Computed values

Calculations on CdI2-type SiS2 (space group P-3m1) with HSE06 yield a band gap of a free layer in HSE06 of 2.23 eV.